DFT results

SevenNet-0+D3(BJ) (machine-learned potential) run on Li3PSe2S2 (Fmm2) finished: unit cell volume (Z = 4) = 647.0 Å³